LuRhGe [Pnma, orthorhombic]
functional: r2SCAN meta-GGA
elastic modulus c11: 217 GPa
elastic modulus c12: 74.2 GPa
elastic modulus c13: 95.0 GPa
elastic modulus c22: 226 GPa
elastic modulus c23: 129 GPa
elastic modulus c33: 212 GPa

BaMnBr6 [C2/c, monoclinic]
functional: r2SCAN+U+rVV10 shifted to the HSE06 gap
calculated offset of the absorption onset above the band gap: 0.12 eV
photon energy hν at the 10 per micron onset of direct absorption: 1.23 eV
direct-transition absorption coefficient α(589 nm): 20 per μm
ideal solar cell efficiency for a 0.5 μm thick absorber with direct absorption only: 23.9 %